Calculated properties

When InPd12Sc3 (P4/mmm, no. 123) is calculated with r2SCAN, the E_above_hull is 3 meV per atom, the atomisation energy per atom is 4.75 eV per atom, the electronic DOS g(E_F) is 0.62 per eV per atom, the bare electronic specific heat coefficient γ is 23.4 mJ/(mol K²) and the density ρ is 10.05 g/cm3. We ran r2SCAN on GaNiTi2 (P4/mmm, no. 123) and found that its E_above_hull is 78 meV per atom, its atomisation energy per atom is 4.64 eV per atom, its electronic DOS g(E_F) is 0.52 per eV per atom, its bare electronic specific heat coefficient γ is 4.92 mJ/(mol K²) and its density ρ is 6.45 g/cm3. When SnIrAs (P2_1/c, no. 14) is calculated with r2SCAN, the E_above_hull is 81 meV per atom, the atomisation energy per atom is 4.76 eV per atom, the electronic DOS g(E_F) is 0.38 per eV per atom, the bare electronic specific heat coefficient γ is 2.70 mJ/(mol K²), the density ρ is 10.53 g/cm3 and the E_form (SOC) is -0.335 eV per atom. When Ni5Pt7 (Pmmm) is calculated with r2SCAN, the E_above_hull is 78 meV per atom, the atomisation energy per atom is 5.30 eV per atom, the electronic DOS g(E_F) is 1.00 per eV per atom, the bare electronic specific heat coefficient γ is 28.3 mJ/(mol K²), the density ρ is 16.76 g/cm3 and the E_form (SOC) is -0.042 eV per atom.